Simulation summary

compound & space group & functional & result \\
\hline
Li$_{2}$FeP$_{4}$O$_{12}$ & Pc, #7 & r²SCAN+U & cell volume V (76 atoms) 906.7 Å³; volume per atom 11.93 Å³ \\
In$_{2}$AlP$_{3}$ & P3m1, #156 & DFT-PBEsol & cell volume V (6 atoms) 141.9 Å³ \\
MnFeGa2F10 & C2/m & r²SCAN+rVV10 & cell volume V (28 atoms) 355.6 Å³; volume per atom 12.70 Å³ \\
Sc$_{3}$HfH$_{8}$ & Pm$\bar{3}$m, #221 & DFT (r2SCAN) & cell volume V (12 atoms) 106.4 Å³; volume per atom 8.870 Å³ \\
Sc$_{2}$In$_{3}$N$_{5}$ & Imm2, #44 & DFT (r2SCAN) & cell volume V 302.2 Å³; number of formula units Z 2 \\
AgAl$_{7}$ & R$\bar{3}$m, #166 & DFT-PBEsol & cell volume V (hexagonal axes) 388.9 Å³; number of formula units Z 3 \\
MgSnO3 & C2/m & MACE-MPA-0 (machine-learned potential) & cell volume V (Z = 4) 254.8 Å³ \\
ZnTi$_{2}$GeS$_{6}$ & Cm, #8 & r²SCAN+rVV10 & cell volume V 394.0 Å³; number of atoms in the cell 20; volume per atom 19.70 Å³ \\
YFe$_{3}$Co$_{2}$ & P6/mmm, #191 & DFT-PBE & cell volume V 86.46 Å³; number of atoms in the cell 6; volume per atom 14.41 Å³ \\
Cd$_{4}$AtI$_{7}$ & Cm, #8 & DFT (LDA) & cell volume V 829.3 Å³; number of formula units Z 2; volume per atom 34.56 Å³ \\
ordered Sn$_{0.6}$Si$_{0.4}$ & Imma, #74 & SCAN+rVV10 & cell volume V (20 atoms) 563.4 Å³ \\
V$_{6}$GeAs & Pm$\bar{3}$, #200 & PET-OMat-S (machine-learned potential) & cell volume V 107.1 Å³; number of atoms in the cell 8; volume per atom 13.39 Å³ \\
Pt2NiAg3 & C2/m & EAM (force field) & cell volume V 178.9 Å³; number of formula units Z 2 \\
Sc$_{4}$AlInN$_{6}$ & C2/m, #12 & DFT-PBEsol & cell volume V 263.5 Å³; number of atoms in the cell 24; volume per atom 10.98 Å³ \\
NiZr$_{4}$S$_{8}$ & C2/m, #12 & DFT (r2SCAN) & cell volume V 530.1 Å³; number of formula units Z 2 \\
ordered LiBaMgAlGe$_{0.5}$Si$_{0.5}$N$_{4}$ & P$\bar{4}$, #81 & HSEsol & cell volume V 882.7 Å³; number of atoms in the cell 72 \\